First-principles data

Q: What does r²SCAN give for LaAu11Zn (C2/m)?
A: The Vzz at the La nucleus is -0.55 ×10²¹ V/m², the asymmetry parameter η of the La EFG tensor is 0.55, the magnitude of the La quadrupole coupling constant is 2.75 MHz, the highest nuclear quadrupole resonance frequency of lanthanum is 0.571 MHz, the Vzz at the Zn nucleus is -4.97 ×10²¹ V/m² and the asymmetry parameter η of the Zn EFG tensor is 0.55.

Task: estimate the r²SCAN result for Sc2ZrNi9 (P63/mmc).
Answer: Vzz at the Sc nucleus 0.21 ×10²¹ V/m², asymmetry parameter η of the Sc EFG tensor 0.00, magnitude of the Sc quadrupole coupling constant 1.10 MHz, highest nuclear quadrupole resonance frequency of scandium 0.236 MHz, Vzz at the Zr nucleus 7.86 ×10²¹ V/m² and asymmetry parameter η of the Zr EFG tensor 0.00

Q: What does r²SCAN give for Zr2FeIr (P4/mmm)?
A: The Vzz at the Zr nucleus is -0.29 ×10²¹ V/m², the asymmetry parameter η of the Zr EFG tensor is 0.00, the magnitude of the Zr quadrupole coupling constant is 1.25 MHz, the highest nuclear quadrupole resonance frequency of zirconium is 0.376 MHz, the Vzz at the Fe nucleus is 1.97 ×10²¹ V/m² and the asymmetry parameter η of the Fe EFG tensor is 0.00.

Q: What does r²SCAN give for LaRhAsF (P4/nmm)?
A: The Vzz at the As nucleus is -6.99 ×10²¹ V/m², the asymmetry parameter η of the As EFG tensor is 0.00, the magnitude of the As quadrupole coupling constant is 52.6 MHz, the highest nuclear quadrupole resonance frequency of arsenic is 26.3 MHz, the Vzz at the F nucleus is 1.19 ×10²¹ V/m² and the asymmetry parameter η of the F EFG tensor is 0.00.

Q: What does r²SCAN give for NiPd6Pt (P4/mmm)?
A: The Vzz at the Ni nucleus is 3.05 ×10²¹ V/m², the asymmetry parameter η of the Ni EFG tensor is 0.00, the magnitude of the Ni quadrupole coupling constant is 11.9 MHz and the highest nuclear quadrupole resonance frequency of nickel is 5.97 MHz.

Q: What does r²SCAN give for LaAu2ZnSi (I-4m2)?
A: The Vzz at the La nucleus is 7.36 ×10²¹ V/m², the asymmetry parameter η of the La EFG tensor is 0.00, the magnitude of the La quadrupole coupling constant is 36.7 MHz, the highest nuclear quadrupole resonance frequency of lanthanum is 7.85 MHz, the Vzz at the Zn nucleus is -1.51 ×10²¹ V/m² and the asymmetry parameter η of the Zn EFG tensor is 0.00.

Q: What does r²SCAN give for BaPdGa (P213)?
A: The Vzz at the Ba nucleus is -2.84 ×10²¹ V/m², the asymmetry parameter η of the Ba EFG tensor is 0.00, the magnitude of the Ba quadrupole coupling constant is 16.2 MHz, the highest nuclear quadrupole resonance frequency of barium is 8.10 MHz, the Vzz at the Pd nucleus is 10.9 ×10²¹ V/m² and the asymmetry parameter η of the Pd EFG tensor is 0.00.

Task: estimate the r²SCAN result for Sc2Cu2Sn (P4/mbm).
Answer: Vzz at the Sc nucleus -3.23 ×10²¹ V/m², asymmetry parameter η of the Sc EFG tensor 0.44, magnitude of the Sc quadrupole coupling constant 17.2 MHz, highest nuclear quadrupole resonance frequency of scandium 3.60 MHz, Vzz at the Cu nucleus -3.04 ×10²¹ V/m² and asymmetry parameter η of the Cu EFG tensor 0.47

Q: What does r²SCAN give for La3RhAg (Pnma)?
A: The Vzz at the Rh nucleus is 18.9 ×10²¹ V/m², the asymmetry parameter η of the Rh EFG tensor is 0.11, the Vzz at the Ag nucleus is 5.14 ×10²¹ V/m² and the asymmetry parameter η of the Ag EFG tensor is 0.76.

Q: What does r2SCAN+rVV10 give for TiSnSe4 (C2/m)?
A: The Vzz at the Ti nucleus is -1.01 ×10²¹ V/m², the asymmetry parameter η of the Ti EFG tensor is 0.21, the magnitude of the Ti quadrupole coupling constant is 6.04 MHz, the highest nuclear quadrupole resonance frequency of titanium is 1.29 MHz, the Vzz at the Sn nucleus is 4.99 ×10²¹ V/m² and the asymmetry parameter η of the Sn EFG tensor is 0.33.